Simulation summary

DFT-r2SCAN run on tetragonal Rh2CoSb finished: 5p orbital population per Sb atom (occupied states) = 3.3, Sb 5p-band center vs. E_F (occupied states) = -5.17 eV
DFT-r2SCAN run on YBi2O4Cl (P4/mmm, No. 123) finished: 2p orbital population per O atom (occupied states) = 5.0, normalized first moment of the occupied O 2p projected density of states about the VBM = -2.26 eV, 3p orbital population per Cl atom (occupied states) = 5.6, normalized first moment of the occupied Cl 3p projected density of states about the VBM = -1.98 eV
DFT-r2SCAN run on Ca2In5Sn5 (P-1, No. 2) finished: 5p orbital population per Sn atom (occupied states) = 2.7, Sn 5p-band center vs. E_F (occupied states) = -2.70 eV
r²SCAN+rVV10 run on 2H-TaS2 (P63/mmc) finished: 5d orbital population per Ta atom (occupied states) = 3.8, 3p orbital population per S atom (occupied states) = 4.4, normalized first moment of the occupied S 3p projected density of states about the VBM = -3.26 eV
DFT-r2SCAN run on PdPtAu2 (R3m, No. 160) finished: 4d orbital population per Pd atom (occupied states) = 9.4, Pd 4d-band center vs. E_F (occupied states) = -2.13 eV, 5d orbital population per Pt atom (occupied states) = 9.0, Pt 5d-band center vs. E_F (occupied states) = -2.65 eV, 5d orbital population per Au atom (occupied states) = 9.7, Au 5d-band center vs. E_F (occupied states) = -4.08 eV
DFT-r2SCAN run on Hf3Fe2Pd2As4 (Pm, No. 6) finished: 5d orbital population per Hf atom (occupied states) = 3.1, Hf 5d-band center vs. E_F (occupied states) = -3.24 eV, 3d orbital population per Fe atom (occupied states) = 6.8, Fe 3d-band center vs. E_F (occupied states) = -2.75 eV, 4d orbital population per Pd atom (occupied states) = 9.2, Pd 4d-band center vs. E_F (occupied states) = -3.78 eV
r²SCAN+rVV10 run on BaAu2SnTe4 (I222) finished: 5p orbital population per Sn atom (occupied states) = 2.3, 5s orbital population per Te atom (occupied states) = 1.8, normalized first moment of the occupied Te 5s projected density of states about the VBM = -11.39 eV, 5p orbital population per Te atom (occupied states) = 4.6, normalized first moment of the occupied Te 5p projected density of states about the VBM = -2.79 eV
r²SCAN+rVV10 run on C10H16O10Zn (P-1, No. 2) finished: 3d orbital population per Zn atom (occupied states) = 10, normalized first moment of the occupied Zn 3d projected density of states about the VBM = -4.76 eV, 1s orbital population per H atom (occupied states) = 0.5, normalized first moment of the occupied H 1s projected density of states about the VBM = -6.97 eV, 2p orbital population per C atom (occupied states) = 2.5, normalized first moment of the occupied C 2p projected density of states about the VBM = -5.70 eV
DFT-r2SCAN run on TmMn6Ge6 (P6/mmm, No. 191) finished: 4p orbital population per Ge atom (occupied states) = 2.9, Ge 4p-band center vs. E_F (occupied states) = -3.57 eV
DFT-r2SCAN run on Mg3Zn8In (P3m1, No. 156) finished: 3d orbital population per Zn atom (occupied states) = 10, Zn 3d-band center vs. E_F (occupied states) = -7.99 eV, 5s orbital population per In atom (occupied states) = 1.7, In 5s-band center vs. E_F (occupied states) = -5.98 eV, 5p orbital population per In atom (occupied states) = 3.4, In 5p-band center vs. E_F (occupied states) = -3.86 eV
DFT-r2SCAN run on CaPd3Cu8 (P3m1, No. 156) finished: 4d orbital population per Pd atom (occupied states) = 9.5, Pd 4d-band center vs. E_F (occupied states) = -2.53 eV, 3d orbital population per Cu atom (occupied states) = 9.8, Cu 3d-band center vs. E_F (occupied states) = -2.89 eV
r²SCAN+rVV10 run on C18H14AuCl2PS (P-1, No. 2) finished: 3p orbital population per S atom (occupied states) = 4.4, normalized first moment of the occupied S 3p projected density of states about the VBM = -2.18 eV, 3p orbital population per Cl atom (occupied states) = 5.5, normalized first moment of the occupied Cl 3p projected density of states about the VBM = -1.23 eV
DFT-r2SCAN run on LiBaB9O15 (R3c, No. 161) finished: 5p orbital population per Ba atom (occupied states) = 6.0, normalized first moment of the occupied Ba 5p projected density of states about the VBM = -9.91 eV, 2p orbital population per B atom (occupied states) = 1.1, normalized first moment of the occupied B 2p projected density of states about the VBM = -4.79 eV, 2p orbital population per O atom (occupied states) = 4.9, normalized first moment of the occupied O 2p projected density of states about the VBM = -2.92 eV
r²SCAN+U run on Ba4FeTi2O10 (Cmce) finished: 2p orbital population per O atom (occupied states) = 5.1, normalized first moment of the occupied O 2p projected density of states about the VBM = -2.27 eV
DFT-r2SCAN run on HfTi3In4 (Pmma) finished: 5p orbital population per In atom (occupied states) = 2.4, In 5p-band center vs. E_F (occupied states) = -3.31 eV
DFT-r2SCAN run on La2RhPd3P4 (P-4m2, No. 115) finished: 5d orbital population per La atom (occupied states) = 2.2, La 5d-band center vs. E_F (occupied states) = -3.08 eV, 4f orbital population per La atom (occupied states) = 0.2, La 4f-band center vs. E_F (occupied states) = -2.21 eV, 4d orbital population per Rh atom (occupied states) = 8.4, Rh 4d-band center vs. E_F (occupied states) = -2.63 eV